DFT results

compound	space group	case	functional	remark	result
Pd2CuSn4 intermetallic	#166	-	PET-MAD-S 1.6 (machine-learned potential)	-	formation energy per atom -0.27 eV/atom
BaCu8P4	P-1	Zn substituting for Cu (11-fold site), 1 in 16	DFT (r2SCAN)	-	substitution energy 0.10 eV
iridium copper boride (Ir2CuB)	#63	-	DFT (r2SCAN)	metallic, and in good metals electrons carry most of the heat	Pugh's ductility index (B/G) 2.65; vl 4.96 km s⁻¹; transverse acoustic velocity 2.49 km s⁻¹; average speed of sound 2.79 km s⁻¹; Debye temperature (ΘD) 365 K; κph,min 1.1 W/m·K
K2Mo3O10	C2/c	-	B3LYP	-	calculated band gap Eg 5.25 eV